First-principles data

Within r2SCAN+rVV10, tetragonal Sr2CaCl6 [#136] is found to have an energy above hull of 60 meV/atom, a cohesive energy of 4.38 eV/atom and a density of 2.53 g/cm³. tetragonal mercury monochloride (HgCl) [#139] was studied in r2SCAN+rVV10, where its energy above hull equals 0.0 meV/atom, its cohesive energy equals 1.77 eV/atom, its density equals 7.32 g/cm³ and its formation energy with spin-orbit coupling equals -0.729 eV/atom. Experiment gives it a cohesive energy of 631.21 kJ/mol for Hg2Cl2 (enthalpy of atomisation at 298 K), a density of 7.15 g/cm³ (tetragonal, 293 K) and a formation enthalpy of -63.13 kcal/mol for Hg2Cl2, or -0.6844 eV/atom (298 K). triclinic K2Cu3FeF12 [#2] was studied in r2SCAN+U, where its energy above hull equals 18 meV/atom and its density equals 3.55 g/cm³. Within r2SCAN+rVV10, PrPoCl [P4/nmm] (remark: 4f levels left out) is found to have an energy above hull of 0.0 meV/atom, a density of 7.40 g/cm³ and a formation energy with spin-orbit coupling of -1.992 eV/atom.